Compound	Method	Remark	Result
hexagonal ruthenium(10-11) covered by monoclinic Hf2Te(100)	r2SCAN+rVV10	-	work of separation per unit area 3.61 J m-2; shortest interatomic distance across the interface 2.49 Å; contact potential across the interface -0.881 eV
tetragonal cadmium germanium arsenide (100) covered by orthorhombic silicon diselenide (110)	r2SCAN+rVV10	-	work of separation per unit area 0.27 J m-2; shortest interatomic distance across the interface 3.15 Å; interfacial dipole shift -0.14 eV
cubic barium stannate (100) covered by trigonal praseodymium oxyselenide (01-11)	r2SCAN+rVV10	-	work of separation per unit area 1.77 J m-2; shortest interatomic distance across the interface 2.09 Å; interfacial dipole shift -0.338 eV
Pm-3m TmIn3(110) on Pnma CaSnO3(100)	r2SCAN+rVV10	this method failed a lab check: work of separation	work of separation per unit area 2.23 J m-2
trigonal CaMg2Bi2(0001) covered by hexagonal tungsten disulfide (0001)	r2SCAN+rVV10	-	work of separation per unit area 0.395 J m-2; shortest interatomic distance across the interface 2.78 Å
CuAu(101) on lanthanum hexaboride (111)	r2SCAN+rVV10	-	interface separation energy 1.76 J m-2; work of adhesion Wad (at most 2γ_metal) 1.76 J m-2; wetting angle θ 75 °; interfacial separation 1.89 Å
I4/mmm TiAl3(001) on P-6m2 TaN(10-10)	r2SCAN+rVV10	-	work of separation per unit area 3.24 J m-2; shortest interatomic distance across the interface 1.93 Å; contact potential across the interface -1.18 eV
cubic lanthanum(110) covered by tetragonal Mo3B2(110)	r2SCAN+rVV10	-	work of separation per unit area 3.67 J m-2; shortest interatomic distance across the interface 2.52 Å; contact potential across the interface 2.19 eV
I4/mcm CuAl2(110) on R-3 CaPdF6(01-12)	r2SCAN+rVV10	this method failed a lab check: work of separation	work of separation per unit area 7.08 J m-2
Immm Sr2PdO3(001) on F-43m InP(110)	r2SCAN+rVV10	-	work of separation per unit area 0.704 J m-2; shortest interatomic distance across the interface 2.21 Å; interfacial dipole shift -2.40 eV
orthorhombic silver thioarsenate (010) covered by orthorhombic nickel germanide (101)	r2SCAN+rVV10	this method failed a lab check: work of separation	work of separation per unit area 1.24 J m-2
P63mc GaN(11-20) on R-3m Bi2Te3(0001)	r2SCAN+rVV10	-	work of separation per unit interface area 0.44 J m-2; shortest interatomic distance across the interface 2.90 Å; potential step due to the interface dipole 0.62 eV